First-principles data

* GaS/BiBrTe van der Waals heterostructure: r2SCAN+rVV10 binding energy Eb 11.81 meV/Å², interlayer distance d 3.645 Å
* fcc Au (111)/monoclinic MgWO₄ (010) interface: r2SCAN+rVV10 minimum distance across the interface d_min 2.75 Å, interface dipole barrier 0.474 eV
* Fr₂PdPtO₄ (#38): HSE06 calculated band gap 0.0 eV
* Cs₂InAlSe₄ (#5): r2SCAN+rVV10 VB1–VB2 splitting 0.11 eV
* ZrRuGa (#189): r2SCAN DOS at the Fermi level 0.27 per eV per atom
* Ru2TiGa (P4/mmm): r2SCAN gallium 4p occupation number per atom 2.3, mean energy of the filled gallium 4p states measured from the Fermi level -3.40 eV
* Mo₂NCl₇ (#2), (1 0 -1) surface plane, half a plane of N termination above 2 Cl, 2 Cl, MoCl₂, Mo, 2 Cl, Mo, MoCl₂, 2 Cl, 2 Cl, 2 N, 2 Cl, 2 Cl, MoCl₂ and Mo: r2SCAN+U+rVV10 μ_loc (topmost N atoms) 0.00 Bohr magnetons, μ_loc (topmost Mo atoms) 1.30 Bohr magnetons
* BiZrSi₂O₈ (#119): r2SCAN silicon 3p occupation number per atom 0.8, mean energy of the filled silicon 3p states measured from the Fermi level -5.06 eV, oxygen 2p occupation number per atom 5.0, mean energy of the filled oxygen 2p states measured from the Fermi level -3.57 eV
* CaLuCo₂C₂ (#115), double counting: fixed, bands: pbesol, kelvin: 600: PBEsol+DMFT at 600 K with a fixed double counting smaller of the magnetic-ion shares of the valence and conduction band edge states in DMFT, taken as 0 when no gap exists or a wide band sets it 0.00 %
* ScHfSi₂ (#38): r2SCAN second-largest principal plasma energy ħω_p as a fraction of the largest 0.63, solar absorptance αs (flat surface) 49 %, visible light transmission (VLT) at 10 nm film thickness 28 %, −Re(ε)/Im(ε) at a wavelength of 633 nm 0.00, optical reflectance for 633 nm light 46 %, polarization-dependent reflectance difference (633 nm) 10 points
* Tb2OS2 (P21/c): r2SCAN effective mass of electrons 2.30 m₀
* BaMgAgAs2 (I-4m2): r2SCAN plasma energy 3.11 eV, root-mean-square Fermi velocity 4.53 ×10⁵ m/s, ρ0 × λ 24.6 ×10⁻¹⁶ Ω m², ħω_p,min 2.79 eV, Drude plasma energy (maximum over directions) 3.66 eV, figure of merit ρλ along the optimal transport axis 19.9 ×10⁻¹⁶ Ω m²